kesterite Cu2ZnSiS4 in I-4 by r²SCAN → magnetic moment per formula unit 0.00 μB
HfTi2GeN in Cmcm by r²SCAN → magnetic moment per formula unit 0.00 μB
ErCuS2 in Pnma by r²SCAN+rVV10 (remark: 4f moments left out) → total spin moment per formula unit 0.00 μB
Be3N2 in Pnma by r²SCAN → net magnetic moment per formula unit 0.00 μB